Ag2TaPO6 [P-1] was studied in r2SCAN, where its cell volume V (20 atoms) equals 272.5 Å³.
Within vdW-DF2, intermetallic MgHfRhGa [F-43m] is found to have a cell volume V of 291.0 Å³ and a number of atoms in the cell of 16.
Within PBE, Y3O4Cl [P4/mmm] is found to have a cell volume V of 138.2 Å³ and a number of formula units Z of 1.
CaAg3F6 (calcium silver fluoride) [Cmmm] was studied in r2SCAN, where its cell volume V (20 atoms) equals 315.2 Å³.